Calculated properties

According to r2SCAN+U, Ca3Co3Fe2O12 (Ia-3d) has a theoretical density of 4.26 g cm⁻³ and a formation energy ΔEcp relative to the most competing phases of 32 meV atom⁻¹.

According to DFT-PBE, pyrite-type PtP2 (Pa-3, no. 205) has a theoretical density of 8.97 g cm⁻³, a formation energy ΔEcp relative to the most competing phases of -308 meV atom⁻¹ and an atomization energy per atom of 4.89 eV atom⁻¹. As measured, PtP2 (Pa-3) has a density of 9.01 g/cm³ (298 K).

At the DFT-r2SCAN level, Pb2Pd3As (Cmc2_1, no. 36) shows a theoretical density of 11.11 g cm⁻³, a formation energy ΔEcp relative to the most competing phases of -45 meV atom⁻¹, an atomization energy per atom of 3.82 eV atom⁻¹ and a total density of states (TDOS) at EF of 0.30 per eV per atom.

At the r2SCAN+U level, Cr5O4F8 (Cm, no. 8) shows a theoretical density of 4.30 g cm⁻³, a formation energy ΔEcp relative to the most competing phases of 62 meV atom⁻¹ and a total density of states (TDOS) at EF of 0.16 per eV per atom.

At the DFT-r2SCAN level, Zr2NbSi (I-4) shows a theoretical density of 6.53 g cm⁻³, an atomization energy per atom of 6.13 eV atom⁻¹ and a total density of states (TDOS) at EF of 0.604 per eV per atom.

At the DFT-r2SCAN level, BaNb2O6 (P4/mmm) shows a theoretical density of 5.45 g cm⁻³, a formation energy ΔEcp relative to the most competing phases of 68 meV atom⁻¹ and an atomization energy per atom of 6.60 eV atom⁻¹. Experiment gives BaNb2O6 (phase not stated) a density of 5.44 g/cm³.

According to r2SCAN+rVV10, Li3B8N9 (Cm, no. 8) has a theoretical density of 2.21 g cm⁻³ and an atomization energy per atom of 6.12 eV atom⁻¹.

According to r2SCAN+D4, W2O5Cl2 (C2/m, no. 12) has a theoretical density of 5.37 g cm⁻³ and a formation energy ΔEcp relative to the most competing phases of 9 meV atom⁻¹.

At the DFT-PBE level, Sr2Si (P4/nmm) shows a theoretical density of 3.22 g cm⁻³, a formation energy ΔEcp relative to the most competing phases of 88 meV atom⁻¹ and an atomization energy per atom of 2.88 eV atom⁻¹.

At the DFT-r2SCAN level, GaBS3 (Cc) shows a theoretical density of 3.33 g cm⁻³, a formation energy ΔEcp relative to the most competing phases of 85 meV atom⁻¹ and an atomization energy per atom of 4.15 eV atom⁻¹.

At the DFT-r2SCAN level, YCrP (P4/nmm) shows a theoretical density of 5.22 g cm⁻³, an atomization energy per atom of 4.65 eV atom⁻¹ and a total density of states (TDOS) at EF of 0.439 per eV per atom.

According to DFT-PBEsol, Ti2Ag2Al (I4/mmm) has a theoretical density of 6.96 g cm⁻³ and a total density of states (TDOS) at EF of 0.75 per eV per atom.

According to DFT-r2SCAN, BaMnRuH6 (Cc) has a theoretical density of 4.82 g cm⁻³, a formation energy ΔEcp relative to the most competing phases of -28 meV atom⁻¹ and an atomization energy per atom of 3.24 eV atom⁻¹.

At the DFT-r2SCAN level, TaRbS3 (Pna2_1, no. 33) shows a theoretical density of 4.10 g cm⁻³ and an atomization energy per atom of 4.85 eV atom⁻¹.

According to DFT-r2SCAN, CuPt-ordered GaInP2 has a theoretical density of 4.45 g cm⁻³, a formation energy ΔEcp relative to the most competing phases of 42 meV atom⁻¹ and an atomization energy per atom of 3.41 eV atom⁻¹.

At the DFT-PBEsol level, BeAg2SiO4 (I-4, no. 82) shows a theoretical density of 5.99 g cm⁻³.